According to r²SCAN+rVV10, AgNb3VS8 (R3m) has a μ_V of 1.02 μ_B. At the DFT (r2SCAN) level, Fe2Rh3Pt3 (Pmmm) shows a μ_Fe of 3.47 μ_B.